We ran the study of adsorption in BEEF-vdW (on RPBE's structures) on CaNiSi (101) (space group Pnma) (slab: large) and found that its spread of the adsorption energy of C over BEEF-vdW's ensemble is 0.23 eV, its spread of the adsorption energy of O over BEEF-vdW's ensemble is 0.37 eV and its spread of the adsorption energy of C less that of O over BEEF-vdW's ensemble is 0.34 eV.